DFT results

- 2H-GaP, shear strain of +1.12% between the [11̄00] and [112̄0] directions: r²SCAN (remark: doubtful) electron effective mass 0.32 m0; vs measured: unstrained GaP (zincblende, F-43m): electron mass = 0.35 m_e
- GaNiZnO₄ (space group C2/c): HSE calculated direct gap Eg^dir 2.22 eV
- NaCaScF6 (space group P3): HSE volume per atom 11.3 Å³/atom
- Ti₃Bi₂La₂O₁₂ (space group Fmm2), positive charge carriers (holes): r²SCAN + spin-orbit coupling S at carrier concentration 1e+18 cm⁻³ and T = 300 K 699 uV/K, S at carrier concentration 1e+19 cm⁻³ and T = 300 K 501 uV/K, S at carrier concentration 1e+20 cm⁻³ and T = 300 K 309 uV/K, S at carrier concentration 1e+21 cm⁻³ and T = 300 K 154 uV/K
- 1T-ZrTe₂ (space group P3̄m1), Lu at the Zr position (Lu_Zr), 1-in-9 replacement: PET-OMat-S (machine-learned potential) (remark: doubtful: it includes the strain energy of another functional's geometry) ΔE_sub -0.43 eV
- Mn₃AgO₈ (space group C2/m): r²SCAN+U Ag atomic magnetic moment μ(Ag) -0.33 μ_B
- RbDyS2 (space group R-3m), Mg on Dy's site, in the growth that favours it most: r²SCAN+rVV10 with HSE06 band edges defect formation energy at mid-gap 0.35 eV
- a-Al₀.₆₇La₀.₃₃O₁.₅: r²SCAN+rVV10 (remark: a learned potential made the glass) 300 K min. thermal conductivity (Cahill-Pohl) 0.99 W m⁻¹ K⁻¹, Cahill–Pohl κ_min in the high-temperature limit 1.1 W m⁻¹ K⁻¹, longitudinal wave velocity 5.55 km/s, shear wave speed 2.88 km/s
- CsN₂H₅ (space group Pnma), interstitial Cu atom (Cuᵢ), in equilibrium with the competing phases the host would decompose into: r²SCAN with HSE06 band edges defect formation energy at mid-gap 0.89 eV
- ScCo4P2 (space group P42/mnm): r²SCAN nearest-neighbour Co–P distance 2.21 angstrom, nearest-neighbour Sc–P distance 2.69 angstrom
- NiVTa (space group Amm2): r²SCAN calculated density 11.71 g/cm^3, E_hull (compound itself excluded from the hull) 12 meV per atom, E_coh per atom 5.98 eV per atom, total density of states (TDOS) at EF 0.86 per eV per atom
- Li₆S₂Se (space group I4/mmm): r²SCAN+D3(BJ) calculated band gap 3.65 eV
- GaNaFr₂Cl₆ (space group Fm3̄m): GGA-PBEsol E_form -1.68 eV per atom
- MgZnSe2 (space group R3m), -3.6% biaxial strain in the (0001) plane: PBEsol on HSE06 bands + spin-orbit coupling (remark: doubtful) electron mobility averaged over all directions at 300 K 517.6 cm²/Vs, average electron mobility in the strained plane at 300 K 510.9 cm²/Vs, electron mobility perpendicular to the strained plane at 300 K 531.0 cm²/Vs, p-type carrier mobility at 300 K (orientational average) 63.51 cm²/Vs, μp (∥ strained plane, avg., 300 K) 86.66 cm²/Vs, p-type carrier mobility at 300 K, perpendicular to the plane of applied strain 17.21 cm²/Vs
- Ba2SrLaO4 (space group P2/m): r²SCAN principal EFG component Vzz at the Sr site 4.52 ×10²¹ V/m², Sr quadrupolar asymmetry parameter ηQ 0.30, magnitude of CQ(Sr) 33.3 MHz, frequency of the uppermost Sr NQR line 5.51 MHz, principal EFG component Vzz at the La site 9.38 ×10²¹ V/m², La quadrupolar asymmetry parameter ηQ 0.04
- PdCa₂BaO₅ (space group Immm): r²SCAN + spin-orbit coupling (remark: The undoped crystal's own electrons and holes change the coefficient by 10 μV/K or more up to 10²⁰ per cm³ at 300 K, up to 10²¹ at 600 K and up to 10²¹ at 900 K, and the second set's often at heavier doping and lower temperature too. Those values, of which some even have their sign reversed, hang on the overlap, and on giving electrons and holes the same relaxation time. r2SCAN can close a real gap. HSE06 gives these bands a gap of 1.29 eV) Seebeck tensor component Scc at 300 K without doping -109 uV/K, Seebeck tensor component Scc at 600 K without doping -90 uV/K, Seebeck tensor component Scc at 900 K without doping -41 uV/K
- Al₅InAs₃Sb₃ (space group P3m1), (112̄0) biaxial strain, ε∥ = -1.5%, ε⊥ = 0: GGA-PBEsol lowest q = 0 optical phonon frequency ν_opt (minus sign if imaginary) 30.91 cm-1
- CuCoTi₂ (space group Fm3̄m): r²SCAN E_form -0.21 eV per atom
- full-Heusler SnNbNi₂, (100) facet, a half-occupied layer of NbSn termination above 2 Ni: r²SCAN surface energy per unit area 1.85 J/m^2
- GaRu₅V₄ (space group P4/mmm): r²SCAN R at λ = 450 nm 63 %, R at λ = 550 nm 61 %, R at λ = 633 nm 59 %, R at λ = 650 nm 59 %
- MoFeSr₂O₆ (space group C2/m): HSE calculated band gap in one spin channel 3.75 eV
- RaCdSbF (space group P4/nmm), neutral F vacancy, 32-atom cell, from the pure elements: r²SCAN+D3(BJ)-ATM defect formation enthalpy ΔHf 6.22 eV
- ScNiZnO₄ (space group C2/c): r²SCAN+U and HSE06 highest polar LO phonon frequency 673 cm-1
- SrZr₀.₂₅Hf₀.₇₅O₃ (space group I4/mcm), random solid solution: r²SCAN (remark: The cell didn't keep the structure that is given, since the atoms of one kind of site moved 0.34 Å together, so its values are those of a distorted form) volume per atom 13.7 Å³/atom
- In₆PtSi₂O₉ (space group Fm3̄m), positive charge carriers (holes): r²SCAN + spin-orbit coupling S at carrier concentration 1e+18 cm⁻³ and T = 600 K 785 uV/K, S at carrier concentration 1e+19 cm⁻³ and T = 600 K 586 uV/K, S at carrier concentration 1e+20 cm⁻³ and T = 600 K 388 uV/K, S at carrier concentration 1e+21 cm⁻³ and T = 600 K 186 uV/K
- double perovskite NbInBa₂O₆: r²SCAN frequency of the most intense Raman mode 108 cm-1, integrated intensity of the strongest Raman line as a percentage of the total 48, Raman efficiency (strongest line) 84 ×10⁻⁹ per cm per sr, differential Raman cross section per unit volume summed over all lines 180 ×10⁻⁹ per cm per sr, average electronic dielectric constant 4.53
- IrFeTiHf (space group F4̄3m): r²SCAN μ0M 0.19 T, spin polarization P at the Fermi energy 56 %
- TaWSe4 (space group Pmma), sheet, 2 layers: r²SCAN+rVV10 cleavage energy 0.41 J/m^2
- WCuBa₂O₆ (space group I4/mmm): r²SCAN Ba phonon band center 107 cm-1, Cu phonon band center 193 cm-1, W phonon band center 192 cm-1, O phonon band center 403 cm-1
- antimony(011̄2)/tungsten diselenide monolayer contact: r²SCAN+rVV10 unrelaxed work of separation W_sep 0.342 J/m^2, interfacial separation d_int 3.48 angstrom, contact work function 4.18 eV, shift of the vacuum level caused by the 2D overlayer 0.0362 eV
- Pt₂AgSe₄ (space group P2/m): r²SCAN bulk modulus K 76 GPa
- In₃PtBa (space group I4mm): r²SCAN shear modulus G 23.3 GPa, elastic modulus 61.9 GPa, Poisson's ratio 0.33, calculated density 8.32 g/cm^3, bulk modulus 58.2 GPa, universal anisotropic index 0.49